Computed values

Calculations on Ga$_{2}$O$_{3}$ in #148 with r2SCAN yield a minimum gallium–oxygen bond distance d$_{min}$ of 1.89 Å.

With r2SCAN, we obtain for Sc$_{4}$IrGe$_{8}$ in #25 a reflectance at a wavelength of 450 nm of 53 %, a reflectance at a wavelength of 550 nm of 53 %, a reflectance at a wavelength of 633 nm of 54 % and a reflectance at a wavelength of 650 nm of 54 %.

Calculations on BaPdTe in #216 (with the lattice vectors of CaPdTe) with PBEsol yield a lowest Γ-point phonon frequency excluding acoustic modes (imaginary reported as negative) of 129.6 1/cm.

Calculations on Fm-3m SrTe(100) on P63mc MgTe(10-10) with r2SCAN+rVV10 with HSE06 band edges yield a VBO (SrTe − MgTe) of 0.262 eV and a CBO (SrTe − MgTe) of -0.653 eV.